1. monoclinic ScSe₂ in C2/m: r2SCAN static permittivity 17.9